DFT results

- NpAs2 (P4/nmm): DFT-PBE D_calc 10.07 g/cc, formation energy ΔEcp relative to the most competing phases -64 meV/atom, cohesive energy per atom 4.27 eV/atom, DOS at EF 1.36 per eV per atom